Simulation summary

## C49 HfSi2 (Cmcm), +0.5% biaxial strain in the (010) plane
LDA (VWN) results
density of electronic states g(E) within roughly 0.2 eV on either side of the Fermi level: 0.258 states/eV per atom

## beta-ZrSi (Cmcm)
optB88-vdW results
density of electronic states g(E) within roughly 0.2 eV on either side of the Fermi level: 0.289 states/eV per atom

## SrIrNiP$_{2}$ (I$\bar{4}$m2, tetragonal)
HSE06 results
density of electronic states g(E) within roughly 0.2 eV on either side of the Fermi level: 0.449 states/eV per atom
c$_{11}$: 186.8 GPa
c$_{12}$: 56.41 GPa
c$_{13}$: 59.59 GPa
c$_{33}$: 107.3 GPa
c$_{44}$: 26.03 GPa

## AgO$_{2}$ (Immm, orthorhombic), on the lattice of LiO2
HSE06 results
density of electronic states g(E) within roughly 0.2 eV on either side of the Fermi level: 0.552 states/eV per atom

## TiAgCu$_{4}$ (F$\bar{4}$3m, cubic), +1.5% shear strain between [001] and [110]
TM results
density of electronic states g(E) within roughly 0.2 eV on either side of the Fermi level: 0.682 states/eV per atom

## WAg$_{2}$Cu (I4/mmm, tetragonal), on the lattice of WRh2Cu
r²SCAN results
density of electronic states g(E) within roughly 0.2 eV on either side of the Fermi level: 0.654 states/eV per atom
average band velocity magnitude at E$_{F}$: 3.209 10⁵ m/s
direction-averaged Drude plasma frequency: 3.981 eV
ħω_p,ab: 4.259 eV
Drude plasma energy ħω_p along the c axis: 3.356 eV
(ρλ)_avg over directions: 12.41 10⁻¹⁶ Ω m²

## Y$_{2}$LaSi$_{6}$ (P6/mmm, hexagonal), on the lattice of Ca2LaSi6
HSE06 results
remark: doubtful
density of electronic states g(E) within roughly 0.2 eV on either side of the Fermi level: 0.452 states/eV per atom

## Ti$_{5}$Ir$_{3}$Ga$_{2}$ (P3m1, trigonal), on the lattice of Ti5Cu3Ga2
PBEsol results
density of electronic states g(E) within roughly 0.2 eV on either side of the Fermi level: 1.012 states/eV per atom

## AlCo$_{3}$ (Pm$\bar{3}$m, cubic), spins parallel
r2SCAN+SOC results
density of electronic states g(E) within roughly 0.2 eV on either side of the Fermi level: 0.589 states/eV per atom
largest local spin magnetic moment μ$_{spin}$: 1.495 Bohr magnetons
maximum absolute site-resolved orbital moment m$_{orb}$: 0.058 Bohr magnetons

## Ti6BSi2 (P-62m)
r2SCAN+rVV10 results
density of electronic states g(E) within roughly 0.2 eV on either side of the Fermi level: 0.614 states/eV per atom

## Ti5In2N3 (R-3m)
r²SCAN results
density of electronic states g(E) within roughly 0.2 eV on either side of the Fermi level: 0.569 states/eV per atom

## BaPdZn2Ga (Imm2), at 2 GPa
r2SCAN+SOC results
density of electronic states g(E) within roughly 0.2 eV on either side of the Fermi level: 0.444 states/eV per atom